Simulation summary

When trigonal HfSn₂O₆ in P3̄1m, #162 is calculated with r²SCANh, the conventional cell volume is 107.9 Å³ and the number of atoms in the cell is 9.
We ran HSE06 on matlockite-type NdOCl and found that its volume of the conventional unit cell (6 atoms) is 111.7 Å³.
When Gd2B3C2 in Cmmm is calculated with r²SCAN, the unit-cell volume (14 atoms) is 174.2 Å³ and the volume per atom is 12.44 Å³.
We ran GGA-PBEsol on monoclinic VReSb₄ in Cm, #8 and found that its unit cell volume (12 atoms) is 244.5 Å³ and its volume per atom is 20.38 Å³.
When AgGaS2 in P-4m2 is calculated with r²SCAN, the unit cell volume (4 atoms) is 85.77 Å³.
We ran GGA-PBE on trigonal Tl₄V₂O₇ in P3̄m1, #164 and found that its cell volume V is 253.0 Å³ and its number of atoms in the cell is 13.
When Mg2CdZn2S5 in I-4m2 is calculated with r²SCAN+D3(BJ)-ATM, the unit cell volume is 432.6 Å³ and the number of formula units Z is 2.
When tetragonal Pb₃Zr₂Te₇ in I4/mmm, #139 is calculated with GGA-PBEsol, the cell volume V (Z = 2) is 782.3 Å³.
We ran r²SCAN on monoclinic Li₄YSc₃Te₈ in C2/m, #12 and found that its cell volume (32 atoms) is 848.8 Å³ and its volume per atom is 26.52 Å³.
When hexagonal Ni₂SeS in P6̄m2, #187 is calculated with PET-MAD-S 1.6 (machine-learned potential), the volume of the conventional unit cell (4 atoms) is 56.73 Å³.
We ran r²SCAN on rhombohedral LaSiO in R3̄m, #166 and found that its cell volume (hexagonal axes) is 364.2 Å³, its number of formula units Z is 6 and its volume per atom is 20.23 Å³.
When NbC in P63/mmc is calculated with r²SCAN, the volume of the unit cell (Z = 2) is 47.48 Å³.
We ran GGA-PBEsol on LiCo6P4 in P-6m2 and found that its cell volume V is 119.1 Å³ and its number of formula units Z is 1.
When tetragonal URuSb₂ in P4/nmm, #129 is calculated with r²SCAN+rVV10, the unit cell volume (8 atoms) is 179.8 Å³ and the volume per atom is 22.48 Å³.
We ran r²SCAN on rhombohedral LaGa₃O₃ in R3m, #160 and found that its unit cell volume (hexagonal axes) is 357.6 Å³, its number of formula units Z is 3 and its volume per atom is 17.03 Å³.
We ran GGA-PBEsol on MgZrRhZn in F-43m and found that its cell volume V is 264.4 Å³ and its number of atoms in the cell is 16.
When trigonal CsNaHgF₆ in P312, #149 is calculated with HISS+SOC, the conventional cell volume is 191.2 Å³, the number of formula units Z is 1 and the volume per atom is 21.24 Å³.
We ran vdW-DF2 on InAl3N2As2 in R3m and found that its unit cell volume (hexagonal axes) is 468.5 Å³ and its number of atoms in the cell is 24.
We ran r²SCAN on bcc Ag and found that its volume of the unit cell (2 atoms) is 34.82 Å³ and its volume per atom is 17.41 Å³.
We ran GGA-PBE on orthorhombic Ca₂ZrSnO₆ in Amm2, #38 and found that its unit cell volume (Z = 2) is 298.4 Å³ and its volume per atom is 14.92 Å³.
We ran r²SCAN on SrGaBi in Pnma and found that its conventional cell volume is 388.3 Å³ and its number of atoms in the cell is 12.
We ran r²SCAN on orthorhombic BaLaSn₃ in Cmcm, #63 and found that its unit-cell volume (Z = 4) is 696.0 Å³.
We ran GGA-PBE on trigonal Hf₂TiC₃ in P3̄m1, #164 and found that its cell volume V (6 atoms) is 70.70 Å³.
We ran GGA-PBE on monoclinic TiTa₇ in P2/m, #10 and found that its cell volume V (8 atoms) is 145.3 Å³.
When Na3OI in Pm-3m is calculated with GGA-PBE, the unit cell volume (5 atoms) is 106.4 Å³ and the volume per atom is 21.28 Å³.
We ran r²SCAN+U on monoclinic Ag₂Ni₃O₆ in C2/m, #12 and found that its cell volume is 259.8 Å³ and its number of atoms in the cell is 22.
When tetragonal MgTa₃C₄ in I4/mmm, #139 is calculated with GGA-PBEsol, the unit cell volume (Z = 2) is 174.6 Å³ and the volume per atom is 10.91 Å³.
We ran HSE06 on tetragonal NbZrTa₂Si₂ in I4mm, #107 and found that its unit cell volume is 207.8 Å³ and its number of formula units Z is 2.
We ran LDA on tetragonal CaPd₂P₂ in I4/mmm, #139 and found that its unit cell volume (Z = 2) is 159.2 Å³.
We ran r²SCAN on tetragonal AlBP₂ in P4̄m2, #115 and found that its unit-cell volume is 63.34 Å³, its number of atoms in the cell is 4 and its volume per atom is 15.84 Å³.
When cubic HfFeRuGe in F4̄3m, #216 is calculated with r²SCAN, the unit-cell volume is 226.2 Å³, the number of formula units Z is 4 and the volume per atom is 14.14 Å³.
When orthorhombic V₂Ni in Fmmm, #69 is calculated with r²SCAN, the volume of the unit cell is 145.6 Å³ and the number of formula units Z is 4.